DFT results

crystal, symmetry, theory, L* value, CIELAB red-green coordinate a*, colour coordinate b*, colour coordinate C* (CIELAB)
Au-Ti-Sn compound Au₂TiSn, P4/mmm, r²SCAN, 78, -1, 1, 2
MnNi2Pt, P4/mmm, r²SCAN, 82, -5, -3, 6
ruthenium tantalum sulfide (RuTa₃S₆), P6₃22, r²SCAN, 66, 0.00, 1, 1
Ca-Pd-Pt compound Ca₅PdPt₂, I4/mcm, r²SCAN, 76, 6, 6, 9
LaNi2As2, P4/nmm, r²SCAN, 73, -2, 1, 2
Zr2Cu3Al, P63/mmc, r²SCAN, 80, 1, 1, 2
Ca-Rh-Sn compound CaRhSn₅, P4/mmm, r²SCAN, 84, -1, 0.00, 1
Y-Pt-Ga compound Y₂PtGa₃, Cm, r²SCAN, 77, 2, 7, 7
YPd4Sn, Pbam, r²SCAN, 78, 2, 4, 4
Pt4Ge3Si, Pm, r²SCAN, 75, 0.00, -5, 5
TiNi2Zn, Fm-3m, r²SCAN, 79, -6, 6, 9
Hf-Zn-In compound Hf₄ZnIn₂, Cmmm, r²SCAN, 79, -1, -2, 2